Formula & Space group & System & Functional & Remark & Result \\
\hline
monoclinic Cs2F7I & C2/c, #15 & - & r2SCAN & - & effective mass of electrons along the crystallographic c axis 2.4 m_e; effective mass of electrons along the crystallographic b axis 9.4 m_e; m_e* (⊥ bc) 27 m_e \\
tetragonal AgCa2Sn8 & P4/mmm, #123 & - & r2SCAN & - & perceptual lightness L* 92; a* value 0.00; b* value 3; C* 3 \\
rhombohedral K3O8PtTl3 & R-3m, #166 & - & r2SCAN & - & effective mass of conduction electrons within the a–b plane 0.57 m_e; effective mass of electrons along the crystallographic c axis 0.59 m_e \\
monoclinic I3La5Si5 & C2/m, #12 & - & r2SCAN+rVV10 & - & ω_p 1.47 eV; Fermi-surface rms average of v_F 2.58 ×10⁵ m/s; ρ_0λ product 68.7 ×10⁻¹⁶ Ω m²; lowest Drude plasma frequency 0.51 eV; largest principal plasma frequency 2.15 eV; best-axis ρλ 34.9 ×10⁻¹⁶ Ω m² \\
Hf3Ti7Ga3Sb3 & P-62m & - & r2SCAN & - & modulus of rigidity 65.4 GPa; Young's modulus 167 GPa; Poisson's ratio 0.28; calculated density 8.17 g cm⁻³; incompressibility K 125 GPa; universal anisotropy factor A_U 0.38 \\
HfZr3N4 & R-3m & - & r2SCAN & - & electronic density of states at the Fermi level N(E_F) 0.30 per eV per atom \\
tetragonal AgAu2BaCa & I-4m2, #119 & - & PBEsol & - & lowest q = 0 optical phonon frequency ν_opt (minus sign if imaginary) 50.96 cm⁻¹; phonon resistivity ρ_ph perpendicular to c at T = 300 K 22.98 uOhm cm; phonon-limited electrical resistivity ρ_c at 300 K 12.92 uOhm cm; e-ph coupling constant 0.261; electron mean free path (EMFP) at 300 K 11.82 nm \\
tetragonal B4Co4Tm & P42/nmc, #137 & - & r2SCAN & - & electronic density of states at the Fermi level N(E_F) 0.34 per eV per atom \\
cubic PtSn2(111) on hexagonal WC(10-11) & - & - & r2SCAN+rVV10 & - & ideal work of separation (W_sep) 2.68 J m⁻²; d_min (film–substrate) 2.47 Å; contact potential difference Φ(PtSn2) − Φ(WC) 0.0210 eV \\
BaSrMgAsP & Cmc21 & - & HSE06 + spin-orbit coupling & - & intrinsic thermopower at 900 K -342 uV/K \\
CuIn3Ga3Ge2 & P-62m & - & r2SCAN & - & unscreened plasma energy of the conduction electrons 7.04 eV; ħω of the lowest plasmon 13.35 eV; plasmonic figure of merit −ε′/ε″ at 633 nm 1.2; percentage of solar radiation absorbed by an opaque slab 17 %; luminous transmittance of a 10 nm thick film 9 %; hyperbolic spectral bandwidth Δ(ħω) 0.00 eV \\
Sr2Au3Ge & R-3m & +1.5% biaxial strain in the (0001) plane & r2SCAN & without LO-TO splitting & maximum zone-center phonon frequency (no LO-TO splitting) 140 cm⁻¹ \\
tetragonal TiW7 & P4/mmm, #123 & - & r2SCAN & - & mean on-site interatomic force constant (IFC) for Ti 237 N/m; mean on-site interatomic force constant (IFC) for W 303 N/m \\
tetragonal PdRh4Ta5 & P4/mmm, #123 & - & r2SCAN & - & perceptual lightness L* 80; a* value -4; b* value 0.00; C* 4 \\
monoclinic ZrO2 & P21/c & C on O's site next to Ti on Zr's site & HSE06 & - & total magnetic moment in charge state +4 0 μB; total magnetic moment in charge state +2 0 μB; total magnetic moment in charge state -2 0 μB \\
triclinic BrPo3 & P-1, #2 & - & r2SCAN+rVV10 & - & E_f -0.14 eV atom⁻¹ \\
tetragonal Bi2KMg2Na & P4mm, #99 & - & MS0 & - & calculated largest E_g near the Fermi energy 0.316 eV; calculated E_gap (HOMO-LUMO) 0.316 eV \\
ZrCrGe & P-62m & - & r2SCAN & - & stiffness matrix element C11 247 GPa; stiffness matrix element C12 64.3 GPa; stiffness matrix element C13 82.8 GPa; stiffness matrix element C33 180 GPa; stiffness matrix element C44 107 GPa \\
monoclinic MoS4Te2W2 & Cm, #8 & - & r2SCAN+D3(BJ) & - & lattice parameter a 17.00 Å; lattice constant b 3.289 Å; unit-cell parameter c 6.813 Å; calculated density 7.670 g cm⁻³; ⟨d_NN⟩ 2.471 Å; β (conventional cell) 105.7 deg \\
tetragonal AgAuBaGe2 & I-4m2, #119 & neutral V_Ge center, relative to the pure elements, supercell of 25 atoms & PBEsol & - & E_form 1.40 eV \\
tetragonal AlGaMnSe4 & I-4, #82 & absolute temperature 300 K & r2SCAN+rVV10 & - & third-order force as a percentage of the second-order force for classical thermal displacements 18; percentage contribution of four-phonon processes to the scattering of heat-carrying phonons 9; percentage of lattice thermal conductivity from wave-like tunnelling 1 \\
K3Np2PuS6 & C2/m & - & r2SCAN+rVV10 & - & E above hull 0.0 meV/atom; cohesive energy 4.86 eV atom⁻¹; calculated density 5.29 g cm⁻³; ΔE_f with SOC -1.919 eV atom⁻¹ \\
Rb2MoOF5 & I4mm & - & r2SCAN+U & - & E_f -2.85 eV atom⁻¹ \\
monoclinic AgCu4Pd7 & C2/m, #12 & - & r2SCAN & - & perceptual lightness L* 83; a* value 1; b* value 6; C* 6 \\